Computed values

Within r2SCAN+rVV10, Ba2GaSiP [P2_1/m] is found to have a 46 component of the elastic stiffness tensor in Voigt notation of -4.1 GPa.